compound, symmetry, system, method, defect formation energy (no ionic relaxation) [eV], total magnetic moment change ΔM [Bohr magnetons]
LaRu2Al2B, P4/mmm, "neutral Ru vacancy defect, μ_Ru at the Ru-rich limit", r²SCAN, 3.44, 0.0